Calculated properties

According to r2SCAN+rVV10, ZnYCsTe3 (#63) has a total (electronic + ionic) dielectric constant of 11.
According to r2SCAN+rVV10, RaNaF3 (#127) has a total (electronic + ionic) dielectric constant of 19.
According to DFT-PBEsol, Al4PAs3 (Cm) (-0.75% biaxial strain in the (001) plane) has a total (electronic + ionic) dielectric constant of 11.
According to DFT-PBEsol, corundum-type In2O3 (R-3c) (remark: doubtful) has a total (electronic + ionic) dielectric constant of 13.